Computed values

Crystal	Symmetry	Functional	Result
LaTaO3(TeO3)	P-1	r2SCAN	cell volume 520.9 Å³; number of formula units Z 4; volume per atom 14.47 Å³
AlCuSeS	#9	HSE06	conventional cell volume 323.7 Å³; number of atoms in the cell 16; volume per atom 20.23 Å³
ZnCaRb₂F₆	#225	r2SCAN	conventional cell volume (Z = 4) 622.7 Å³; volume per atom 15.57 Å³
Cs3KI4	Cmmm	WC	unit cell volume 849.7 Å³; number of formula units Z 2